We ran r²SCAN+rVV10 on orthorhombic Sr3AlSb3 in Cmce and found that its unit-cell volume is 1907 Å³, its number of formula units Z is 8 and its volume per atom is 34.06 Å³. When orthorhombic TaNi2Te2 in Pnma is calculated with r²SCAN+rVV10, the unit-cell volume is 395.4 Å³, the number of atoms in the cell is 20 and the volume per atom is 19.77 Å³.